Calculated properties

Zr<sub>4</sub>O [Cmce, No. 64] by r²SCAN -> R at λ = 450 nm 55 %, R at λ = 550 nm 57 %, R at λ = 633 nm 57 %, R at λ = 650 nm 57 %
GaAuSc [P-62m, No. 189] by r²SCAN -> Bader partial charge averaged over Sc sites 1.64 e, Bader partial charge averaged over Au sites -1.67 e, Bader partial charge averaged over Ga sites 0.03 e
Mg4Pt2Zn [R-3m] by r²SCAN -> interband part of Im ε(ω) at a photon energy of 3 eV 10, interband part of Im ε(ω) at a photon energy of 5 eV 3.8
Ga5As4Sb [I-4] by r²SCAN -> lowest zone-centre optic mode frequency (negative when imaginary) 85.46 cm⁻¹, average lattice thermal conductivity at 300 K 25.43 W/m-K, phonon thermal conductivity perpendicular to the c-axis at 300 K 25.16 W/m-K, phonon thermal conductivity along the c-axis at 300 K 25.96 W/m-K, lattice thermal conductivity (κ<sub>xx</sub> + κ<sub>yy</sub> + κ<sub>zz</sub>)/3 at 300 K with one isotope per element 25.93 W/m-K